[r2SCAN] Mn₄NiAuN₂ (space group No. 187): nearest-neighbour Mn–N distance = 2.02 angstrom, nearest-neighbour Mn–Ni distance = 2.53 angstrom, nearest-neighbour Mn–Au distance = 2.80 angstrom